Computed values

Sr2TiF7 (space group P21/c)
functional: hybrid DFT (HSE06)
calculated minimum direct energy gap: 3.27 eV

BaAl4Se7 (space group Pc)
functional: r2SCAN+rVV10
bulk modulus B: 35 GPa

BaLa2Te4 (space group Pnma)
functional: r2SCAN+rVV10 shifted to the HSE06 gap
refractive index in the long-wavelength limit: 2.78
clamped-ion dielectric permittivity ε(∞): 7.74
index of refraction n for 589 nm light: 3.31
long-wavelength birefringence: 0.024
birefringence at a wavelength of 589 nm: 0.147
optical absorption edge at 1 μm⁻¹ (direct transitions only): 2.05 eV

Sc3Ni7Zn2 (space group R-3m)
functional: DFT (r2SCAN)
average volume of scandium atoms by Bader partitioning: 11.0 Å^3
average volume of nickel atoms by Bader partitioning: 14.5 Å^3
average volume of zinc atoms by Bader partitioning: 13.2 Å^3

TlBa2BiO6 (space group C2/m)
functional: DFT (r2SCAN)
average volume of thallium atoms by Bader partitioning: 14.8 Å^3
average volume of barium atoms by Bader partitioning: 23.3 Å^3
average volume of bismuth atoms by Bader partitioning: 12.3 Å^3
average volume of oxygen atoms by Bader partitioning: 14.2 Å^3

Sc2GeTe4 (space group C2/m)
functional: r2SCAN+rVV10
hull distance: 52 meV/atom
atomisation energy per atom: 4.21 eV atom⁻¹
mass density: 5.42 g cm⁻³
formation energy with SOC: -0.989 eV atom⁻¹

BaIn2Te4 (space group P4/nbm)
functional: r2SCAN and r2SCAN+rVV10
clamped-ion dielectric permittivity ε(∞): 7.50
ionic dielectric constant: 3.84
refractive index: 2.74
birefringence δ: 0.421
sub-bandgap reflectance: 0.216
electronic polarizability: 42.8 Å³ per formula unit

PbAg2C2O6 (space group P-3), on the lattice of CaAg2C2O6
functional: HSE06+BSE
binding energy Eb of the lowest-energy direct exciton: 0.725 eV
optical gap (lowest bright exciton): 3.541 eV
RI at 589 nm (incl. excitons): 2.091

C9H13Cl2CoNS2 (space group P-1)
functional: r2SCAN+rVV10
hull distance: 144 meV/atom
atomisation energy per atom: 4.43 eV atom⁻¹
mass density: 1.81 g cm⁻³

NaGaTe2 (space group I4/mcm)
functional: r2SCAN+rVV10
atomic volume: 28.4 Å3/atom

RuRhPt (space group Pmmn), 99Ru Mössbauer spectrum
functional: DFT (r2SCAN)
Ru Mössbauer shift δ (w.r.t. Ru metal): -0.14 mm/s
signed quadrupole coupling constant (QCC) of Ru: 0.13 mm/s
Vzz(Ru): 1.63 ×10²¹ V/m²
(Vxx − Vyy)/Vzz at the Ru site: 0.75

Li2YScSe2S2 (space group R-3m)
functional: DFT (r2SCAN)
calculated band gap Eg: 1.60 eV

Zn2PN3 (space group Cmc21), +2% uniaxial strain along [100], other dimensions held
functional: DFT (r2SCAN)
calculated direct band gap: 3.786 eV

MnBi2 (space group P-3m1)
functional: DFT (r2SCAN)
magnetization μ_0M (r2SCAN): 0.00 T

Eu5Cd2Sb5F (space group Cmcm)
functional: r2SCAN+rVV10
Vzz(Cd): 3.87 ×10²¹ V/m²
(Vxx − Vyy)/Vzz at the Cd site: 0.21
Vzz(F): 1.11 ×10²¹ V/m²
(Vxx − Vyy)/Vzz at the F site: 0.14

Mg4Rh7Ge6 (space group Im-3m)
functional: DFT (r2SCAN)
mass density: 7.91 g cm⁻³
formation energy ΔEcp relative to the most competing phases: 15 meV/atom
atomisation energy per atom: 4.60 eV atom⁻¹
density of states at the Fermi level: 0.42 per eV per atom